Computed values

According to r²SCAN+SOC, tetragonal ordered InAs0.5P0.5 (#115) (remark: The undoped crystal's own electrons and holes change the coefficient by 10 μV/K or more up to 10¹⁸ per cm³ at 600 K and up to 10¹⁹ at 900 K, and the second set's often at heavier doping and lower temperature too. Those values hang on the gap, and on giving electrons and holes the same relaxation time. r2SCAN usually makes a gap too narrow. HSE06 gives these bands a gap of 0.81 eV) has an undoped electrical conductivity over relaxation time along the a axis at 300 K of 4.3e-05 ×10¹⁸ per Ω m s, an undoped electrical conductivity over relaxation time along the a axis at 600 K of 0.020 ×10¹⁸ per Ω m s, an undoped electrical conductivity over relaxation time along the a axis at 900 K of 0.20 ×10¹⁸ per Ω m s, an intrinsic electrical conductivity in the c direction divided by the relaxation time at 300 K of 4.2e-05 ×10¹⁸ per Ω m s, an intrinsic electrical conductivity in the c direction divided by the relaxation time at 600 K of 0.020 ×10¹⁸ per Ω m s and an intrinsic electrical conductivity in the c direction divided by the relaxation time at 900 K of 0.20 ×10¹⁸ per Ω m s.
According to r²SCAN+SOC, hexagonal Rb2Se2 (#189) (remark: The undoped crystal's own electrons and holes change the coefficient by 10 μV/K or more up to 10¹⁹ per cm³ at 900 K, and the second set's often at heavier doping and lower temperature too. Those values hang on the gap, and on giving electrons and holes the same relaxation time. r2SCAN usually makes a gap too narrow. HSE06 gives these bands a gap of 1.74 eV) has a σ/τ (undoped, 600 K) of 0.00028 ×10¹⁸ per Ω m s and a σ/τ (undoped, 900 K) of 0.021 ×10¹⁸ per Ω m s.
According to HSE06+SOC, monoclinic Ag2HgGeTe2S2 (#5) has a σ/τ (undoped, 600 K) of 0.0021 ×10¹⁸ per Ω m s and a σ/τ (undoped, 900 K) of 0.049 ×10¹⁸ per Ω m s.
At the r²SCAN+SOC level, orthorhombic BaZnZr2N4 (#63) (remark: The undoped crystal's own electrons and holes change the coefficient by 10 μV/K or more up to 10¹⁹ per cm³ at 900 K, and the second set's often at heavier doping and lower temperature too. Those values hang on the gap, and on giving electrons and holes the same relaxation time. r2SCAN usually makes a gap too narrow. HSE06 gives these bands a gap of 1.49 eV) shows a σ/τ (undoped, 600 K) of 0.0013 ×10¹⁸ per Ω m s and a σ/τ (undoped, 900 K) of 0.042 ×10¹⁸ per Ω m s.
According to HSE06+SOC, triclinic Cu4Mo5O17 (#2) (remark: The electrons are so heavy that they may hop rather than move in bands, which the calculation assumes) has an intrinsic conductivity normalised by the scattering time τ along the axis of highest σ at 900 K of 0.00019 ×10¹⁸ per Ω m s, an electrical conductivity divided by relaxation time (undoped, second-best conducting axis, 900 K) of 0.00013 ×10¹⁸ per Ω m s and a σ/τ (no doping, third principal direction, T = 900 K) of 0.00011 ×10¹⁸ per Ω m s.
According to r²SCAN+SOC, Cd4Te3Se (R3m) (remark: The undoped crystal's own electrons and holes change the coefficient by 10 μV/K or more up to 10¹⁹ per cm³ at 900 K, and the second set's often at heavier doping and lower temperature too. Those values hang on the gap, and on giving electrons and holes the same relaxation time. r2SCAN usually makes a gap too narrow. HSE06 gives these bands a gap of 0.91 eV) has a σ/τ (undoped, 300 K) of 1.6e-05 ×10¹⁸ per Ω m s, a σ/τ (undoped, 600 K) of 0.010 ×10¹⁸ per Ω m s and a σ/τ (undoped, 900 K) of 0.11 ×10¹⁸ per Ω m s.
At the HSE06+SOC level, monoclinic BiScSe3 (#11) shows an intrinsic conductivity normalised by the scattering time τ along the axis of highest σ at 600 K of 0.0024 ×10¹⁸ per Ω m s, an intrinsic conductivity normalised by the scattering time τ along the axis of highest σ at 900 K of 0.057 ×10¹⁸ per Ω m s, an electrical conductivity divided by relaxation time (undoped, second-best conducting axis, 600 K) of 0.0015 ×10¹⁸ per Ω m s, an electrical conductivity divided by relaxation time (undoped, second-best conducting axis, 900 K) of 0.039 ×10¹⁸ per Ω m s, a σ/τ (no doping, third principal direction, T = 600 K) of 0.00057 ×10¹⁸ per Ω m s and a σ/τ (no doping, third principal direction, T = 900 K) of 0.016 ×10¹⁸ per Ω m s.
At the r²SCAN+SOC level, orthorhombic Cd2OS (#36) (remark: The undoped crystal's own electrons and holes change the coefficient by 10 μV/K or more up to 10¹⁸ per cm³ at 600 K and up to 10¹⁹ at 900 K, and the second set's often at heavier doping and lower temperature too. Those values, of which some even have their sign reversed, hang on the gap, and on giving electrons and holes the same relaxation time. r2SCAN usually makes a gap too narrow. HSE06 gives these bands a gap of 1.06 eV) shows a σ/τ (undoped, 300 K) of 0.00026 ×10¹⁸ per Ω m s, a σ/τ (undoped, 600 K) of 0.071 ×10¹⁸ per Ω m s and a σ/τ (undoped, 900 K) of 0.55 ×10¹⁸ per Ω m s.
At the r²SCAN+SOC level, wurtzite CuI (#186) shows a σ/τ (undoped, 900 K) of 0.00018 ×10¹⁸ per Ω m s.
At the HSE06+SOC level, orthorhombic AuTe2I (#51) shows an undoped electrical conductivity over relaxation time along the a axis at 300 K of 6.3 ×10¹⁸ per Ω m s, an undoped electrical conductivity over relaxation time along the a axis at 600 K of 6.0 ×10¹⁸ per Ω m s, an undoped electrical conductivity over relaxation time along the a axis at 900 K of 6.0 ×10¹⁸ per Ω m s, an intrinsic σ/τ along b at 300 K of 33 ×10¹⁸ per Ω m s, an intrinsic σ/τ along b at 600 K of 39 ×10¹⁸ per Ω m s and an intrinsic σ/τ along b at 900 K of 47 ×10¹⁸ per Ω m s.
According to r²SCAN+SOC, orthorhombic Ba5P2O2 (#46) has an undoped electrical conductivity over relaxation time along the a axis at 900 K of 0.0011 ×10¹⁸ per Ω m s, an intrinsic σ/τ along b at 900 K of 0.00062 ×10¹⁸ per Ω m s and an intrinsic electrical conductivity in the c direction divided by the relaxation time at 900 K of 0.00087 ×10¹⁸ per Ω m s.
At the HSE06+SOC level, AgCu3In4Te8 (P1) shows a σ/τ (undoped, 600 K) of 0.0019 ×10¹⁸ per Ω m s and a σ/τ (undoped, 900 K) of 0.038 ×10¹⁸ per Ω m s.
According to r²SCAN+SOC, BiMgO3 (P21/c) has a σ/τ (undoped, 900 K) of 0.00077 ×10¹⁸ per Ω m s.
At the HSE06+SOC level, trigonal Ca3TeS2 (#164) shows an undoped electrical conductivity over relaxation time along the a axis at 900 K of 0.00019 ×10¹⁸ per Ω m s and an intrinsic electrical conductivity in the c direction divided by the relaxation time at 900 K of 0.00010 ×10¹⁸ per Ω m s.
At the r²SCAN+SOC level, orthorhombic Rb2PtAs2 (#63) (remark: The undoped crystal's own electrons and holes change the coefficient by 10 μV/K or more up to 10¹⁹ per cm³ at 600 K and up to 10²⁰ at 900 K, and the second set's often at heavier doping and lower temperature too. Those values, of which some even have their sign reversed, hang on the gap, and on giving electrons and holes the same relaxation time. r2SCAN usually makes a gap too narrow) shows a σ/τ (undoped, 300 K) of 0.00016 ×10¹⁸ per Ω m s, a σ/τ (undoped, 600 K) of 0.11 ×10¹⁸ per Ω m s and a σ/τ (undoped, 900 K) of 1.0 ×10¹⁸ per Ω m s.
At the HSE06+SOC level, rhombohedral AlGeTe (#166) shows an undoped electrical conductivity over relaxation time along the a axis at 600 K of 3.1e-05 ×10¹⁸ per Ω m s, an undoped electrical conductivity over relaxation time along the a axis at 900 K of 0.0029 ×10¹⁸ per Ω m s, an intrinsic electrical conductivity in the c direction divided by the relaxation time at 600 K of 3e-05 ×10¹⁸ per Ω m s and an intrinsic electrical conductivity in the c direction divided by the relaxation time at 900 K of 0.0036 ×10¹⁸ per Ω m s.
At the HSE06+SOC level, monoclinic ScSbSe3 (#11) shows a σ/τ (undoped, 600 K) of 0.00016 ×10¹⁸ per Ω m s and a σ/τ (undoped, 900 K) of 0.0083 ×10¹⁸ per Ω m s.
At the HSE06+SOC level, AgTaS3 (Cmcm) shows a σ/τ (undoped, 300 K) of 0.00042 ×10¹⁸ per Ω m s, a σ/τ (undoped, 600 K) of 0.061 ×10¹⁸ per Ω m s and a σ/τ (undoped, 900 K) of 0.41 ×10¹⁸ per Ω m s.
According to r²SCAN+SOC, tetragonal AgAuF4 (#140) (remark: The undoped crystal's own electrons and holes change the coefficient by 10 μV/K or more up to 10¹⁹ per cm³ at 900 K, and the second set's often at heavier doping and lower temperature too. Those values hang on the gap, and on giving electrons and holes the same relaxation time. r2SCAN usually makes a gap too narrow. HSE06 gives these bands a gap of 2.66 eV; The holes are so heavy that they may hop rather than move in bands, which the calculation assumes) has an undoped electrical conductivity over relaxation time along the a axis at 600 K of 4.5e-05 ×10¹⁸ per Ω m s, an undoped electrical conductivity over relaxation time along the a axis at 900 K of 0.0042 ×10¹⁸ per Ω m s, an intrinsic electrical conductivity in the c direction divided by the relaxation time at 600 K of 0.00011 ×10¹⁸ per Ω m s and an intrinsic electrical conductivity in the c direction divided by the relaxation time at 900 K of 0.0099 ×10¹⁸ per Ω m s.
According to r²SCAN+SOC, orthorhombic LuIrSi (#62) (remark: The undoped crystal's own electrons and holes change the coefficient by 10 μV/K or more up to 10²¹ per cm³ at 300 K, up to 10²¹ at 600 K and up to 10²¹ at 900 K, and the second set's often at heavier doping and lower temperature too. Those values, of which some even have their sign reversed, hang on the overlap, and on giving electrons and holes the same relaxation time. HSE06 gives these bands no gap) has a σ/τ (undoped, 300 K) of 110 ×10¹⁸ per Ω m s, a σ/τ (undoped, 600 K) of 110 ×10¹⁸ per Ω m s and a σ/τ (undoped, 900 K) of 110 ×10¹⁸ per Ω m s.
According to HSE06+SOC, trigonal BaCa2Bi2 (#164) has an undoped electrical conductivity over relaxation time along the a axis at 600 K of 7.2e-05 ×10¹⁸ per Ω m s, an undoped electrical conductivity over relaxation time along the a axis at 900 K of 0.0073 ×10¹⁸ per Ω m s, an intrinsic electrical conductivity in the c direction divided by the relaxation time at 600 K of 6.6e-05 ×10¹⁸ per Ω m s and an intrinsic electrical conductivity in the c direction divided by the relaxation time at 900 K of 0.0051 ×10¹⁸ per Ω m s.
At the r²SCAN+SOC level, Ca3Ga2P4 (C2/c) shows a σ/τ (undoped, 900 K) of 0.0024 ×10¹⁸ per Ω m s.
At the HSE06+SOC level, monoclinic Cu2SiSe3 (#9) shows an intrinsic conductivity normalised by the scattering time τ along the axis of highest σ at 900 K of 0.0017 ×10¹⁸ per Ω m s, an electrical conductivity divided by relaxation time (undoped, second-best conducting axis, 900 K) of 0.00086 ×10¹⁸ per Ω m s and a σ/τ (no doping, third principal direction, T = 900 K) of 0.00078 ×10¹⁸ per Ω m s.
At the HSE06+SOC level, trigonal W3MoSe6S2 (#156) shows an undoped electrical conductivity over relaxation time along the a axis at 600 K of 0.0044 ×10¹⁸ per Ω m s and an undoped electrical conductivity over relaxation time along the a axis at 900 K of 0.086 ×10¹⁸ per Ω m s.